First-principles data

formula & method & k (film, λ = 248 nm) & thin-film refractive index (n) at λ = 248 nm \\
\hline
Zr$_{2}$Gd$_{2}$O$_{7}$ pyrochlore & r2SCAN with the gap of HSE06, with independent particles & 0.00 & 2.40 \\